Computed values

* Sr2GdUO6 (#225): r2SCAN+U CBM effective mass 0.48 mₑ
* CsNb4Cl11 (Pmma): r2SCAN meta-GGA CBM effective mass 3.90 mₑ
* Sc2V3O8 (#2): r2SCAN+U CBM effective mass 19.00 mₑ
* K2NbSi6O15 (P-1): r2SCAN meta-GGA CBM effective mass 29.00 mₑ
* Ca2Mn(BO3)2 (#12): r2SCAN+U CBM effective mass 0.83 mₑ
* Ba4SiGeO8 (#31): DFT (PBEsol) CBM effective mass 0.45 mₑ
* CoPtF6 (#148): r2SCAN+U CBM effective mass 3.70 mₑ
* InS2BrO8 (C2/m): r2SCAN meta-GGA CBM effective mass 0.84 mₑ
* MgMn5Se6 (#12): r2SCAN meta-GGA CBM effective mass 0.99 mₑ